First-principles data

Formula	Space group	Method	Remark	Magnetic moment [μB per formula unit]
Cl1 F2 Li1	I4̄2d	r2SCAN+rVV10	-	0.00
K4PbO3(O2)	P-1	r2SCAN	-	0.00
L12 Ni3Fe	Pm-3m	r2SCAN+rVV10	-	5.19
Ag2 Hg1 Se4 Si1	Pmn2₁	r2SCAN+rVV10	-	0.00
Heusler Ni2VSn	Fm-3m	optB86b-vdW	in its own antiferromagnetic order	0.00
As2 O8 Sc1 V1	C2/m	HSE06	another spin order may be lower	2.00
siderite (FeCO3)	R-3c	HSE06	other calculations of this phase find no net moment	4.0
S6 Se4 V1 Zr4	P3m1	r2SCAN+rVV10	another spin order may be lower	1.03
Li1 O3 Sc2	I4₁/amd	r2SCAN	-	0.00
Fe3 Ir1 N1	Pm3̄m	HSE12	-	10.00
La4 Mg1	I4/mmm	r2SCAN	-	0.7
Cr4 Cu3 O12 Y1	Im3̄	r2SCAN+U	-	0.00
In1 Ir1 O6 Sr3	R3̄c	r2SCAN	-	0.00
Al2 As2 Cs1 Ga1 Te2	R3m	HSE06+D3	-	0.00
Co1 Ni1 V6	Pm3̄	r2SCAN	-	0.00
Pa2Pd2Sn	Cmmm	r2SCAN	-	0.00
Li2Fe3Ni18B6	R-3m	r2SCAN	-	12.59
C7 Re10 W2	P6̄m2	r2SCAN	-	0.00
F4 Fe3 O2	Cmmm	r2SCAN+U	-	1.00
Co1 Ni2 O24 P6 V3	P1	r2SCAN+U	-	4.00
Sr2ScSbO6	P21/c	r2SCAN	-	0.00
Sr2Mn4PbSi3	Amm2	optB86b-vdW	another spin order may be lower	7.57
Co2 Fe3 Ti1	Cmmm	AM05	doubtful; another spin order may be lower	9.30
Ir5 Ru1 V4	P4/mmm	r2SCAN	-	0.00
tetragonal TlInSe₂	-	r2SCAN+rVV10	-	0.00
C9 Th1	P3̄m1	r2SCAN+rVV10	-	0.00
Cr2 Fe1 O8 Sr1	P3̄m1	PBEsol+SOC	another spin order may be lower	4.00
Fe1 I4 Rb2	P2₁	r2SCAN+U+rVV10	-	0.00
C1 Co1 Y1	Pmmm	r2SCAN	-	0.00
FeCoPtNi5	Pmm2	AM05	another spin order may be lower	8.03
Al2 Fe1 Pd8	C2/m	r2SCAN	-	3.86
MnCo3B2	Fmm2	r2SCAN	-	6.61